Calculated properties

Calculations on CrO2 (C2/m) with r2SCAN+U yield a density of 4.64 g cm⁻³, a formation energy ΔEcp relative to the most competing phases of 54 meV atom⁻¹ and an electronic DOS g(EF) of 0.17 per eV per atom. Experiment gives CrO2 (P42/mnm) a density of 4.9 g/cm³.
With DFT-PBEsol, we obtain for a film with its surfaces parallel to the (010) planes of Pt1 Si2 Ti1 (thickness ≈ 11 Å, indices referred to the ordered cell, Al substituted for the outermost Si) a WF of 4.15 eV.
Calculations on L12 Pt3Sn (Pm-3m) (at 12 GPa) with SCAN yield a density of electronic states g(E) within roughly 0.2 eV on either side of the Fermi level of 0.283 states/eV per atom and an average band velocity magnitude at EF of 3.561 10⁵ m/s.
Calculations on Ge2 Ir2 Th1 (I4/mmm) with DFT (r2SCAN) yield an E_form of -0.81 eV per atom.
With r2SCAN+rVV10, we obtain for Nb6 Pd1 Pt1 (Pm-3) a solar-weighted absorptance of a planar surface of 32 %, a negative of the ratio of the real to the imaginary part of the permittivity at 633 nm of 0.17, an optical reflectivity at a wavelength of 633 nm of 65 %, a daylight transmittance at a film thickness of 10 nm of 11 %, a reflectivity difference ΔR between polarisations at λ = 633 nm of 0 points and a mean interband contribution to Im ε between 800 and 2500 nm of 72.4.
With r2SCAN+rVV10, we obtain for Br3 Gd1 Xe1 (I4132) a maximum local magnetic moment of 6.97 Bohr magnetons, a Js of 0.00 T and an energy change from FM to the most stable non-FM ordering of -2 meV per magnetic atom.
Calculations on H12 Mn1 O12 V3 (P1) with r2SCAN+U+rVV10 yield a density of 3.26 g cm⁻³ and a formation energy ΔEcp relative to the most competing phases of 35 meV atom⁻¹.
With DFT (r2SCAN), we obtain for Be3 Co1 (Pmmn) a maximum local magnetic moment of 0.82 Bohr magnetons, a Js of 0.28 T, a magnitude of the spin polarisation of the Fermi-level density of states of 4 % and an energy change from FM to the most stable non-FM ordering of 14 meV per magnetic atom.
Calculations on Na5 O8 V3 (P1) with DFT (r2SCAN) yield a theoretical Eg of 0.24 eV.
Calculations on Cs1 Lu1 O2 (P3121) with hybrid DFT (HSE06) yield a theoretical Eg of 4.60 eV.
Calculations on zirconium titanate (I-4m2) with DFT (r2SCAN) yield a volume per atom of 12.9 Å3/atom.
Calculations on Al1 Cu1 Pt2 (P4/mmm) with MS2 yield a density of electronic states g(E) within roughly 0.4 eV on either side of the Fermi level of 0.205 states/eV per atom.